Calculations on AcUZrO6 (P-31c) with r²SCAN+U yield a ΔE_hull of 64 meV atom⁻¹ and a mass per unit volume of 7.38 g/cm3.

With r2SCAN, we obtain for Th2AmO6 (P-3m1) a ΔE_hull of 28 meV atom⁻¹, an energy of cohesion of 7.27 eV per atom, a mass per unit volume of 10.49 g/cm3 and an energy of formation including the spin-orbit interaction of -3.840 eV per atom.

With r²SCAN+rVV10, we obtain for orthorhombic LiNa₃Br₄ (Cmmm) a density of states effective mass for electrons of 0.33 m0, a CB effective density of states at 300 K of 4.9e+18 cm⁻³, an energy of the next conduction band above the lowest one of 1.38 eV, a hole effective mass of 2.2 m0, a DOS effective mass m*_DOS (holes) of 5.7 m0 and an effective density of states in the valence band at 300 K of 3.4e+20 cm⁻³.

With r2SCAN, we obtain for a dilute Sb solute in trigonal FeMnGe (P-3m1) (remark: it replaces Ge) a solution energy E_sol at solute saturation of 0.86 eV and a misfit volume ΔV of 9.6 Å³ per solute atom.

Calculations on NaTl2PaTe4 (P2/m) with HSE06 yield a theoretical minimum vertical gap between the valence and conduction bands of 1.36 eV, a theoretical energy gap including spin-orbit interaction of 0.75 eV and a theoretical smallest same-k valence-to-conduction gap with SOC of 1.24 eV.

Calculations on Cs2LaTbS4 (P2/m) with r²SCAN+rVV10 yield an electron effective mass along the b axis of 0.49 m0, a mn* at 2° to the bc-plane normal of 0.54 m0 and an electron m* at 2° relative to the c axis of 0.61 m0.

Calculations on tetragonal ZnAgCu₂ (P4/mmm) with PBEsol yield a softest optical mode frequency at q = 0 (negative if unstable) of 127.4 cm-1.

With r²SCAN+rVV10, we obtain for cubic LaTe(100) grown on ilmenite-type CaSnO₃(0001) a shortest interfacial contact distance of 2.27 angstrom and an interface dipole (ID) of 2.54 eV.

Calculations on GeSiC3 (R-3m) with HSE06 yield a theoretical band gap of 0.76 eV.

With r²SCAN+U, we obtain for triclinic MnP₂O₇ (P-1) (at T = 600 K) a lattice thermal conductivity of 4.0 W/(m K), a lattice thermal conductivity without isotope scattering of 4.0 W/(m K), a lattice thermal conductivity κL for 100 nm grains of 3.4 W/(m K), a thermal diffusivity α (lattice only) of 1.3 mm²/s, a CV per unit volume of 2.97 MJ/(m³ K) and a heat-capacity-weighted anharmonic phonon linewidth as a percentage of frequency of 2.6.

Calculations on monoclinic BiNa₂SbS₄ (P2/m) with r²SCAN shifted to the HSE06 gap yield a refractive index along c* at a wavelength of 589 nm of 3.17, a refractive index along the a axis at 589 nm of 3.57 and a nb(589 nm) of 3.58.

Calculations on RbLi3(NO3)4 (R32) with HSE06 yield a theoretical band gap of 4.74 eV.

With HSE06, we obtain for rhombohedral PtZnSr₂O₆ (R-3) a magnitude of the largest Pt magnetic moment within atomic spheres of 0.67 μB and a magnitude of the largest O magnetic moment within atomic spheres of 0.17 μB.

Calculations on orthorhombic SnVTi₆ (Amm2) with r2SCAN yield a theoretical band gap of 0.00 eV.

Calculations on holes in InSiSe3 (P-31m) with r²SCAN+SOC yield a thermoelectric power (TEP) at 600 K with doping of 1e+18 per cubic centimetre of 706 μV K⁻¹, a thermoelectric power (TEP) at 600 K with doping of 1e+19 per cubic centimetre of 508 μV K⁻¹, a thermoelectric power (TEP) at 600 K with doping of 1e+20 per cubic centimetre of 311 μV K⁻¹ and a thermoelectric power (TEP) at 600 K with doping of 1e+21 per cubic centimetre of 128 μV K⁻¹.

Calculations on a film of Cu₃Ru on a-ZrO₂ with r2SCAN (remark: a learned potential made the glass; this method failed a lab check: effective work function on HfO₂) yield an effective metal work function of 4.093 eV.